Simulation summary

[r2SCAN meta-GGA] EuPtGa (No. 62): distance to the convex hull = 0.0 meV/atom, cohesive energy (E_coh) = 4.57 eV atom⁻¹, D(E_F) = 0.98 per eV per atom, bare Sommerfeld coefficient = 6.96 mJ/(mol K²), ρ = 11.12 g/cm³, heat of formation with spin-orbit effects included = -0.991 eV atom⁻¹